Calculated properties

According to LDA, SrCaCdS<sub>3</sub> in C2/c (at the lattice parameters of SrCaMgS<sub>3</sub>) has a calculated band gap of 2.14 eV.
According to r²SCAN with HSE06 band edges, a S-on-F substitution in burpalite (Na<sub>2</sub>CaZrSi<sub>2</sub>O<sub>7</sub>F<sub>2</sub>) (Wyckoff position 4e at (0.37, 0.13, 0.99)) (remark: further charges may be stable) has a trap level E<sub>t</sub> − E<sub>v</sub> (3+/+) of 1.53 eV, a trap depth E<sub>c</sub> − E<sub>t</sub> (3+/+) of 5.21 eV, a trap level E<sub>t</sub> − E<sub>v</sub> (+/0) of 2.23 eV, a trap depth E<sub>c</sub> − E<sub>t</sub> (+/0) of 4.50 eV, a trap level E<sub>t</sub> − E<sub>v</sub> (0/-) of 3.01 eV and a trap depth E<sub>c</sub> − E<sub>t</sub> (0/-) of 3.73 eV.
According to r²SCAN, the (110) surface of Zn<sub>3</sub>Ta<sub>2</sub>O<sub>8</sub> in C2/c (terminated by 2 O, with Zn beneath) has a surface energy σ of 0.75 J m-2.
According to PBEsol, Sc3MgAl in Cmcm has a G-modulus of 42 GPa and an elastic modulus (E) of 104 GPa.
According to GW (G₀W₀@r²SCAN), AsTeSe in C2/m has a calculated E<sub>g</sub> (direct) of 0.72 eV, a Z<sub>VBM</sub> of 0.75, a renormalisation factor Z at the conduction-band minimum of 0.76, a bandgap calculated with spin–orbit coupling (SOC) of 0.54 eV and a calculated lowest direct energy gap with spin–orbit effects of 0.54 eV.
According to r²SCAN+U, NiRhTaO6 in P42nm (at 300 K) has a median phonon mean free path for heat conduction of 68 nm, a v<sub>median</sub> of heat-carrying phonons of 3.4 km/s and a median phonon lifetime (heat-carrying modes) of 18 ps.
At the MACE-MPA-0 (machine-learned potential) level, a Cd-on-In substitution in L12 Ni<sub>3</sub>In (1 out of 8) shows a substitutional energy of 0.75 eV.
Measurements on Fe3Al0.5Si0.5 (alloy) find a saturation moment per atom of 1.38 μB (10 K, spontaneous magnetisation, vibrating sample magnetometer). According to r²SCAN+SOC, Fe<sub>6</sub>AlSi in P4/mmm has a magnetic anisotropy energy (MAE) of 0.0070 meV per magnetic atom, a dimensionless magnetic hardness (κ) of 0.17 and a μ₀M_spin of 1.79 T.
At the HSE06+SOC level, mobile holes (h⁺) in SrTiF<sub>6</sub> in Fm-3m (remark: The holes are so heavy that they may hop rather than move in bands, which the calculation assumes) shows an absolute Seebeck coefficient S(T = 900 K) at doping level N = 1e+18 cm⁻³ of 911 μV/K, an absolute Seebeck coefficient S(T = 900 K) at doping level N = 1e+19 cm⁻³ of 713 μV/K, an absolute Seebeck coefficient S(T = 900 K) at doping level N = 1e+20 cm⁻³ of 515 μV/K and an absolute Seebeck coefficient S(T = 900 K) at doping level N = 1e+21 cm⁻³ of 315 μV/K.
At the r²SCAN level, Lu<sub>2</sub>Fe<sub>12</sub>P<sub>7</sub> in P-6 shows a ΔH<sub>f</sub> of -0.56 eV per atom.
At the r²SCAN level, Ba2ScPt4Sn3 in P-4m2 shows an orbital-resolved DOS at E<sub>F</sub> for Ba 5d (eV⁻¹ per Ba atom) of 0.49, an orbital-resolved DOS at E<sub>F</sub> for Sc 3d (eV⁻¹ per Sc atom) of 0.64, an orbital-resolved DOS at E<sub>F</sub> for Pt 5d (eV⁻¹ per Pt atom) of 0.23, an orbital-resolved DOS at E<sub>F</sub> for Sn 5s (eV⁻¹ per Sn atom) of 0.038 and an orbital-resolved DOS at E<sub>F</sub> for Sn 5p (eV⁻¹ per Sn atom) of 0.53.
According to r²SCAN+U, the (010) surface of Rb<sub>2</sub>NaMnO<sub>4</sub> in P2<sub>1</sub>/m (O-terminated, with Rb<sub>2</sub>NaMnO<sub>2</sub> beneath) has a surface energy σ of 0.43 J m-2.
According to r²SCAN, CeY2PuO8 in Pmmm has a cell volume per atom of 12.7 A^3/atom.
According to r²SCAN, Mn5Rh6Al in Immm has a net magnetization of 0.00 μB per atom.
At the r²SCAN+SOC level, wurtzite-stannite Cu<sub>2</sub>HgGeS<sub>4</sub> in Pmn2<sub>1</sub> (remark: The undoped crystal's own electrons and holes change the coefficient by 10 μV/K or more up to 10¹⁹ per cm³ at 600 K and up to 10²⁰ at 900 K, and the second set's often at heavier doping and lower temperature too. Those values, of which some even have their sign reversed, hang on the gap, and on giving electrons and holes the same relaxation time. r2SCAN usually makes a gap too narrow. HSE06 gives these bands a gap of 1.18 eV) shows a relaxation-time-normalized electrical conductivity of the undoped crystal at 300 K of 0.0017 ×10¹⁸ per Ω m s, a relaxation-time-normalized electrical conductivity of the undoped crystal at 600 K of 0.14 ×10¹⁸ per Ω m s and a relaxation-time-normalized electrical conductivity of the undoped crystal at 900 K of 0.77 ×10¹⁸ per Ω m s.
According to r²SCAN+rVV10, Cs2ZrCl6 in Fm-3m has a band-gap shift per unit pressure of -48.7 meV/GPa, a calculated volume deformation potential of the band gap a<sub>V</sub> of 0.76 eV, a calculated dE_g^dir/d ln V of 0.71 eV and a bulk modulus of elasticity of 15.6 GPa.
At the r²SCAN level, Ca<sub>3</sub>GeO<sub>5</sub> in P-43m shows a lowest zone-center optical phonon frequency (negative if imaginary) of 152.4 cm-1, a mean clamped-ion dielectric constant of 3.304, a directionally averaged long-wavelength refractive index of 1.818 and a Δn (n<sub>e</sub> − n<sub>o</sub>) of 0.000.
At the r²SCAN level, Hf<sub>4</sub>CoPt in I422 shows a logarithmic volume derivative of the magnetic moment of 3.23.
At the r²SCAN+rVV10 level, γ-Hf(H<sub>2</sub>PO<sub>4</sub>)(PO<sub>4</sub>)·2H<sub>2</sub>O (remark: without LO-TO splitting) shows a highest Γ-point phonon frequency of 3617 cm-1.
According to r²SCAN, Y2ScInN in P4/mmm has a DOS at the Fermi level of 0.46 per eV per atom.
At the r²SCAN level, LaIr in Pnma shows an ω<sub>p</sub> of 2.36 eV, an rms Fermi velocity ⟨v_F²⟩^(1/2) of 4.14 ×10⁵ m/s, a ρ·λ of 39.9 ×10⁻¹⁶ Ω m², a ħω_p,min of 1.89 eV, a largest intraband plasma frequency of 3.03 eV and a ρλ product along the best axis of 25.6 ×10⁻¹⁶ Ω m².
At the HSE06+D3(BJ) level, Sn2TiSe5S in Cm shows a calculated E<sub>g</sub> (direct) of 1.169 eV.
According to r²SCAN+rVV10, P41212 SiO2(001) on I4/mmm Ba2HfS4(001) has a work of separation of 1.96 J m-2, a minimum interfacial distance of 2.12 Å and an interface dipole potential step ΔV of 3.32 eV.
According to r²SCAN, Ti<sub>3</sub>Ni<sub>2</sub>AgAl<sub>15</sub> in Cm has an average DOS within approximately ±0.4 eV of the Fermi level of 0.471 states/eV per atom.